Computed values

Within r²SCAN, Zr6Co5Cu (No. 71) is found to have a minimum zirconium–cobalt bond distance d_min of 2.78 Å and a minimum zirconium–copper bond distance d_min of 2.80 Å.

BaMnSiSe4 (No. 11) was studied in r2SCAN+rVV10, where its Θ_CW equals -57 K.

SrAuSn3 (No. 107) was studied in r²SCAN, where its theoretical band-gap energy (incl. SOC) equals 0.00 eV.

MgZnS2 (No. 31) (at T = 300 K) was studied in r²SCAN, where its phonon thermal conductivity along the a axis equals 17 W/m·K, its κ_L along b equals 12 W/m·K and its κ_lat (c axis) equals 15 W/m·K.

LaYCu2S4 (P-3m1) (+0.75% biaxial strain in the (11-20) plane) was studied in HSE, where its theoretical smallest valence-to-conduction band gap at the same k-point equals 3.336 eV.

Within r²SCAN, MgSeF6 (P21/c) is found to have a formation energy relative to the convex hull of 129 meV atom⁻¹, a cohesive energy of 3.62 eV per atom and a ρ_calc of 3.41 g cm⁻³.

SnC2O4 (No. 15) was studied in r2SCAN+rVV10, where its elastic stiffness constant C46 equals 8.5 GPa.

Within r²SCAN, AgMgRuF6 (No. 163) is found to have a band-gap shift per unit pressure of -31.4 meV/GPa, a theoretical volume deformation potential of the band gap a_V of 1.61 eV, a theoretical dE_g^dir/d ln V of 1.61 eV, a log-log slope of magnetic moment versus volume of 0.08 and an incompressibility K of 51.3 GPa.

monoclinic YBO3 was studied in r2SCAN shifted to the HSE06 gap, where its direct optical absorption onset E_onset at 1 μm⁻¹ equals 7.35 eV, its theoretical energy difference ΔE (absorption onset minus band gap) equals 0.17 eV, its direct optical absorption onset E_onset at 10 μm⁻¹ equals 7.69 eV, its linear absorption coefficient (direct transitions, 589 nm) equals 0.00 per μm and its maximum theoretical PV efficiency for a 0.5-micrometer-thick absorber (direct absorption only) equals 0.0 %.

Hg3PaSe2Br6 (C2/m) was studied in HSE, where its theoretical smallest direct gap equals 0.83 eV and its theoretical band-gap energy (incl. SOC) equals 0.62 eV.

Zr3HfCN3 (P4mm) was studied in r²SCAN, where its volume per atom equals 12.2 Å³ per atom.

Within r²SCAN, CaMnSe2 (No. 166) is found to have an elastic shear modulus of 34 GPa and an E of 86 GPa.

HgCdTeSe (No. 160) was studied in r2SCAN+rVV10, where its cutoff MFP giving half of the total lattice thermal conductivity at 300 K by the BTE with the r2SCAN meta-GGA equals 7.4 nm and its four-phonon contribution to the total scattering rate of heat-carrying phonons at 300 K (BTE, r2SCAN) equals 46.3 %.

Within AMSET (on r2SCAN's bands), CaAs2O6 (Pnma) (wavelength: 193, thickness: 2000, diameter: 80, bias: 5, gap: HSE06, bands: semilocal) is found to have an electron mobility (μ_e) in the PD of 109.6 cm²/(V s) and a mobility μ_p of holes in the photodiode material of 5.6 cm²/(V s).

YPd2Ge2 (No. 139) (+1% [100] uniaxial strain) was studied in r²SCAN, where its lowest ω_opt(Γ) (< 0 if imaginary) equals 71.17 cm-1.

Within r²SCAN, BaBi6O4(PO4)4 (No. 2) is found to have a band-gap shift per unit pressure of 64.5 meV/GPa, a theoretical volume deformation potential of the band gap a_V of -4.03 eV and an incompressibility K of 62.6 GPa.